Simulation summary

* KScOsO6 (F-43m): r2SCAN net magnetic moment μ 0.00 μB per atom
* zinc-blende GaSb (F-43m), +0.75% biaxial strain in the (110) plane: PBEsol isotropic aggregate VS 2.352 km/s, Debye temperature from elastic constants 253.4 K; vs expt.: unstrained GaSb (F-43m): transverse speed of sound 2.52 km/s, Debye temperature 265 K (bulk value)
* HoAlSiO (P4/nmm): PBEsol (remark: 4f moments left out) net magnetic moment μ 0.00 μB per atom
* MgPdP (F-43m): r2SCAN plasma energy (minimum over polarisation directions) 6.02 eV, solar absorptance of a flat surface 36 %, Q_LSP (−ε′/ε″) at 532 nm 0.00, power reflection coefficient at 532 nm 7 %, daylight transmittance at a film thickness of 10 nm 86 %, reflectivity difference ΔR between polarisations at λ = 532 nm 0 points
* Re2Cu8Al5 (I4/mmm): r²SCAN+rVV10 plasma frequency maximized over polarization directions 6.53 eV, plasma frequency spread Δωp (max − min) 4.58 eV
* Na2ClF (P4/mmm): PBE+D3(BJ) calculated energy band gap 5.38 eV
* ZrPtGe (F-43m): PBEsol ρ 10.33 g/cc, mean nearest-neighbour distance 2.656 Å, cell length a 6.134 Å, mean distance between the zirconium site and the 4 closest atoms 2.656 Å
* antiperovskite K3AuO: LDA calculated energy band gap 0.41 eV
* CaCuO2 (P4/mmm): PBE D(E) averaged from about 0.2 eV below to about 0.2 eV above EF 0.176 states/eV per atom, mean Fermi velocity ⟨vF⟩ 6.676 10⁵ m/s
* PdV2Se6 (C2/m): r²SCAN+rVV10 ΔEf -0.63 eV atom⁻¹
* β-Li3Sb, uniaxial ε_[110] = +1.6%, ε⊥ = 0: PBEsol (remark: doubtful) electron effective mass m* 0.37 m_0
* Na2HgO2 (I4/mmm): PBE+D3 electron effective mass m* 0.53 m_0